DFT results

Crystal  Symmetry  Functional  Remark  Result
La2TiO5  Pnma  r2SCAN+U  -  volume of the conventional unit cell (32 atoms) 496.6 Å³; volume per atom 15.52 Å³
VMo2GaB4  Pmmm  DFT (r2SCAN)  -  unit cell volume 78.64 Å³; number of atoms in the cell 8; volume per atom 9.830 Å³
ordered In0.5Ga0.5S0.25Te0.75  P3m1  r2SCAN+D3(BJ)  -  cell volume (8 atoms) 245.7 Å³; volume per atom 30.71 Å³
Mg13Cd2Zn3Ni3O21  Cm  r2SCAN+U  -  cell volume 814.8 Å³; number of atoms in the cell 84
Sc5Pt4Sn  P4/mmm  DFT (PBEsol)  -  unit cell volume 183.2 Å³; number of atoms in the cell 10; volume per atom 18.32 Å³
Mn2NCl  R-3m  DFT (PBE)  not the ground state  volume of the unit cell (hexagonal axes, 12 atoms) 152.3 Å³; volume per atom 12.69 Å³
Mn2Rh2BiSb  P-4m2  SevenNet-l3i5 (machine-learned potential)  -  unit-cell volume (6 atoms) 118.0 Å³
cubic CdO2  Pa-3  PET-MAD-S 1.6 (machine-learned potential)  -  unit-cell volume (12 atoms) 149.5 Å³; volume per atom 12.46 Å³
Sr5La5CuNi4O20  P1  r2SCAN+U  -  cell volume V 456.4 Å³; number of formula units Z 1; volume per atom 13.04 Å³
MnAuIn  I4mm  DFT (PBEsol)  -  unit-cell volume 103.7 Å³; number of formula units Z 2; volume per atom 17.28 Å³
ZrTi2Pd5  Imm2  DFT (PBEsol)  -  unit cell volume 504.3 Å³; number of atoms in the cell 32
Cu2SiO4  I41/amd  DFT (r2SCAN)  -  volume of the conventional unit cell 294.8 Å³; number of atoms in the cell 28
In4N3  I-4m2  r2SCAN+rVV10  -  cell volume V (Z = 6) 724.5 Å³
Cs2Zn3N2Se  P6/mmm  DFT (PBE)  -  unit-cell volume (8 atoms) 251.9 Å³; volume per atom 31.49 Å³
CsCl-type PdIn  -  PET-OMAD-S (machine-learned potential)  -  volume of the conventional unit cell (Z = 1) 34.26 Å³
Cd3Zn2Se2Te3  R3m  BEEF-vdW  -  unit cell volume (hexagonal axes) 950.8 Å³; number of formula units Z 3; volume per atom 31.69 Å³
NbCrC2  P4/mmm  MACE-MPA-0 (machine-learned potential)  -  unit cell volume (4 atoms) 40.56 Å³
CoPaUS4  P-1  DFT (r2SCAN)  -  cell volume 298.6 Å³; number of formula units Z 2
La4Ir2Ag  R-3m  r2SCAN+rVV10  -  unit cell volume (hexagonal axes, 21 atoms) 644.9 Å³; volume per atom 30.71 Å³
Sc2S2Te  Immm  WC  -  unit-cell volume 243.6 Å³; number of atoms in the cell 10
SrOsSi  P4/nmm  DFT (PBE)  -  conventional cell volume 147.4 Å³; number of formula units Z 2; volume per atom 24.56 Å³
ScTiN  Pnma  DFT (r2SCAN)  -  unit-cell volume 171.0 Å³; number of atoms in the cell 12
Au6CdZrS6  R3  MACE-MPA-0+D3(BJ) (machine-learned potential)  -  volume of the conventional unit cell (hexagonal axes, 42 atoms) 975.1 Å³
SrAl2Si2  P-3m1  DFT (PBE)  -  volume of the conventional unit cell 114.0 Å³; number of formula units Z 1; volume per atom 22.80 Å³